According to MACE-MPA-0 (machine-learned potential), Ni2GaAs [Pmc21] has a cell volume of 110.9 Å³, a number of formula units Z of 2 and a volume per atom of 13.87 Å³.
At the r²SCAN+rVV10 level, Be$_{4}$SnS$_{4}$ [No. 44] shows a cell volume (36 atoms) of 580.0 Å³ and a volume per atom of 16.11 Å³.
According to PET-OMat-S (machine-learned potential), In$_{2}$TiAlSb$_{2}$P$_{2}$ [No. 1] has a cell volume (Z = 1) of 226.3 Å³.
At the DFT-PBEsol level, Cu$_{3}$Mn$_{3}$AsSb$_{2}$ [No. 156] shows a cell volume (9 atoms) of 153.9 Å³.
According to GFN1-xTB (tight binding), Al$_{2}$PAs [No. 6] has a cell volume of 257.3 Å³ and a number of formula units Z of 3.
According to PET-OMat-S (machine-learned potential), NbMoSi [No. 62] has a cell volume (12 atoms) of 188.3 Å³ and a volume per atom of 15.69 Å³.
At the r²SCAN+rVV10 level, NaSi$_{2}$N$_{3}$ [No. 44] shows a cell volume of 126.8 Å³ and a number of atoms in the cell of 12.
At the DFT-PBEsol level, silver (Ag) [No. 225] shows a cell volume of 66.76 Å³ and a number of atoms in the cell of 4.
At the SCAN level, BaAuGe [No. 187] shows a cell volume of 83.50 Å³ and a number of atoms in the cell of 3.
At the SevenNet-0 (machine-learned potential) level, Y$_{5}$Sn$_{3}$ [No. 193] shows a cell volume of 461.0 Å³ and a number of formula units Z of 2.
According to r²SCAN+rVV10, La$_{2}$ZnS$_{4}$ [No. 62] has a cell volume of 679.8 Å³ and a number of atoms in the cell of 28.
At the DFT-PBE level, Sn3STe2 [P-3m1] shows a cell volume (6 atoms) of 180.2 Å³ and a volume per atom of 30.04 Å³.